First-principles data

crystal & symmetry & system & functional & remark & result \\
\hline
Ba$_{4}$Te$_{3}$Se & Cmmm & - & r²SCAN+rVV10 & - & √⟨u_a²⟩ of Ba at 298 K 0.111 angstrom; b-axis RMS displacement of Ba at 298 K 0.114 angstrom; 298 K rms displacement ⟨u_c²⟩^(1/2) of barium atoms 0.110 angstrom; √⟨u_a²⟩ of Te at 298 K 0.110 angstrom; b-axis RMS displacement of Te at 298 K 0.113 angstrom; 298 K rms displacement ⟨u_c²⟩^(1/2) of tellurium atoms 0.110 angstrom \\
tribarium phosphate & R$\bar{3}$m & - & DD-r²SCANH with spin-orbit coupling & - & E$_{g}$^dir − E$_{g}$ (DD-r2SCANH) 0.05 eV \\
Mo3Al2Cu3 & P-4m2 & - & WC & - & V/N 13.9 Å3/atom \\
Zn$_{6}$ScCa$_{5}$ & Cmmm & - & DFT (r2SCAN) & - & Ca 3d PDOS at E$_{F}$ (states/eV/Ca atom) 0.58; Sc 3d PDOS at E$_{F}$ (states/eV/Sc atom) 1.09; Zn 3d PDOS at E$_{F}$ (states/eV/Zn atom) 0.006 \\
Zn$_{9}$Ag$_{2}$Pd & P$\bar{1}$ & - & DFT (r2SCAN) & - & V/N 14.5 Å3/atom \\
TiIrPtZn & F-43m & - & DFT (r2SCAN) & - & ω$_{p}$ 4.72 eV; rms electron group velocity at E$_{F}$ 3.96 ×10⁵ m/s; bulk resistivity × electron mean free path 9.44 ×10⁻¹⁶ Ω m² \\
Zr2GaC & P63/mmc & - & DFT (r2SCAN) & - & per-atom electron population of the occupied C(2p) states 3.3; DOS-weighted average of E − E$_{F}$ over occupied C 2p states -3.06 eV \\
RbPH & P1 & in the unit cell of CsPH & DFT-PBEsol & - & Debye temperature from elastic constants 145.7 K \\
GaAgSr$_{2}$ & R3m & - & PET-OMat-S (machine-learned potential) & - & Voigt–Reuss–Hill shear modulus 8.24 GPa; Young's modulus E in the Hill approximation 21.75 GPa; C$_{11}$ 45.83 GPa; C$_{12}$ 21.55 GPa; C$_{13}$ 11.25 GPa; C$_{33}$ 20.59 GPa \\
AuBa$_{4}$ & Pm$\bar{3}$m & - & DFT (r2SCAN) & - & shear modulus 7.8 GPa; elastic modulus (E) 20.0 GPa; Poisson ratio 0.27; ρ 4.37 g/cm3; K 14.7 GPa; universal anisotropy index (5G_V/G$_{R}$ + K$_{V}$/K$_{R}$ − 6) 0.00 \\
tin(IV) selenide & Fd$\bar{3}$m & hole carriers & r²SCAN + spin-orbit coupling & The undoped crystal's own electrons and holes change the coefficient by 10 μV/K or more up to 10¹⁹ per cm³ at 600 K and up to 10²⁰ at 900 K, and the second set's often at heavier doping and lower temperature too. Those values, of which some even have their sign reversed, hang on the gap, and on giving electrons and holes the same relaxation time. r2SCAN usually makes a gap too narrow. HSE06 gives these bands a gap of 0.92 eV & Seebeck coefficient S at room temperature and doping concentration 1e+18 cm⁻³ 712 uV/K; Seebeck coefficient S at room temperature and doping concentration 1e+19 cm⁻³ 514 uV/K; Seebeck coefficient S at room temperature and doping concentration 1e+20 cm⁻³ 317 uV/K; Seebeck coefficient S at room temperature and doping concentration 1e+21 cm⁻³ 128 uV/K \\
La2Zn3Si6 & Cmcm & - & DFT (r2SCAN) & - & mean Bader basin volume V$_{Bader}$ of La 21.6 Å³; mean Bader basin volume V$_{Bader}$ of Zn 15.0 Å³; mean Bader basin volume V$_{Bader}$ of Si 20.6 Å³ \\
MgCa$_{2}$SbO$_{6}$ & P2$_{1}$/c & - & DFT (r2SCAN) & - & elastic tensor component C$_{46}$ 2.7 GPa \\
KNaPrNbO5 & P4/nmm & - & DFT (r2SCAN) & - & VB1–VB2 splitting 0.37 eV \\
WO$_{3}$ (001)–Ir (001) interface & - & - & r²SCAN+rVV10 & this method failed a lab check: a work of adhesion's change between two substrates & separation work 0.86 J m⁻²; min(W$_{sep}$, 2γ_metal) 0.86 J m⁻²; angle of contact 139 ° \\
majindeite (Mo$_{3}$Mg$_{2}$O$_{8}$) & - & point defect Li$_\text{Mg}$, Wyckoff position 2b at (1/3, 2/3, 0), growth conditions that minimize the defect formation energy & r²SCAN with HSE06 band edges & - & formation energy for E$_{F}$ in the middle of the band gap 0.57 eV \\
barium pyroborate & P2$_{1}$/c & - & DFT (r2SCAN) & - & √⟨u_a²⟩ of O at 298 K 0.130 angstrom; b-axis RMS displacement of O at 298 K 0.102 angstrom; 298 K rms displacement ⟨u_c²⟩^(1/2) of oxygen atoms 0.125 angstrom \\
Ni$_{3}$Fe & C2/m & - & DFT (r2SCAN) & - & optical dielectric constant (real part, 633 nm) -7.7; ε″(633 nm) 27 \\
Ca$_{5}$Sb$_{2}$ & C2/c & - & r²SCAN+rVV10 & - & EFG V$_{zz}$ (Sb) 6.74 ×10²¹ V/m²; η$_{Q}$(Sb) 0.72; magnitude of C$_{Q}$(Sb) 88.5 MHz; max. NQR freq. (Sb) 24.5 MHz \\
Nb$_{3}$B$_{4}$ & Immm & (100) face, 7.8 Å thick film & DFT (LDA) & - & density of states within about 0.2 eV of the Fermi energy 0.314 states/eV per atom \\
Au$_{2}$Th & P6/mmm & - & PBEsol + spin-orbit coupling & - & temperature coefficient of resistivity at room temperature 0.34 % per K; volume resistivity at 77 K 4.8 uOhm cm; electrical resistivity ρ at room temperature of a 8 nm wire oriented along the most favourable of the three axes 28 uOhm cm; electronic mean free path λ at room temperature weighted by contribution to the current 7.6 nm; Drude lifetime τ$_{D}$ at room temperature 11 fs; carrier thermal conductivity at room temperature according to the Wiedemann–Franz law 34 W/m·K \\
YTaCo2Sb2 & Pmn21 & - & DFT (r2SCAN) & - & B$_{0}$ 126 GPa \\
Co$_{7}$Ge$_{4}$ & P$\bar{6}$m2 & - & DFT (r2SCAN) & - & formation energy from the elements 0.04 eV per atom \\
P2$_{1}$/c Ca$_{3}$WO$_{6}$ (001) deposited on P4mm BaTiO$_{3}$ (100) & - & - & r²SCAN+rVV10 with HSE06 band edges & - & valence band discontinuity ΔE$_{v}$ (positive if higher in the film) -0.54 eV; conduction band discontinuity ΔE$_{c}$ (positive if higher in the film) 0.79 eV \\
radium calcium selenide (RaCaSe2) & R-3m & using the RaPbSe2 cell parameters & AK13 & - & orientationally averaged electronic relative permittivity ε$_{r}$,∞ 4.278; isotropically averaged refractive index n(λ → ∞) 2.068; birefringence (n$_{e}$ − n$_{o}$) 0.010 \\
Ta2AlC & R3m & - & mBEEF & - & density of states within about 0.4 eV of the Fermi energy 0.301 states/eV per atom \\
SbTe & P-3m1 & at 300 K & r²SCAN+rVV10 & - & phonon frequency at which cumulative κ$_{lat}$ reaches 50% of the total 39 cm-1; phonon frequency at which cumulative κ$_{lat}$ reaches 90% of the total 112 cm-1 \\
monolayer HfSSe stacked on monolayer MoS$_{2}$ & - & - & r²SCAN+rVV10 with HSE06 band edges & this method failed a lab check: barrier for holes & valence band discontinuity ΔE$_{v}$ (positive if higher in the bottom layer) -0.041 eV \\
Ti$_{5}$HfN$_{6}$ & C2/m & - & DFT (r2SCAN) & - & ρ 7.03 g/cm3; energy relative to competing phases 21 meV/atom; cohesive energy E$_{c}$ 6.79 eV per atom; density of states at the Fermi energy 0.41 per eV per atom \\
HgFeZr$_{2}$ & P4/mmm & - & hybrid DFT (HSE06) & doubtful: it relaxed to a cell whose proportions differ from the given one's by over 8% & calculated bandgap energy 0.00 eV \\
ThCr2Si2-type Ni$_{2}$PrAs$_{2}$ & - & - & DFT (r2SCAN) & - & magnitude of C$_{Q}$(As) 115 MHz; max. NQR freq. (As) 57.3 MHz \\
InGaS2 & C2/c & - & r²SCAN+rVV10 & - & shear modulus 13.1 GPa; elastic modulus (E) 33.8 GPa; Poisson ratio 0.29; ρ 4.35 g/cm3; K 23.5 GPa; universal anisotropy index (5G_V/G$_{R}$ + K$_{V}$/K$_{R}$ − 6) 3.2 \\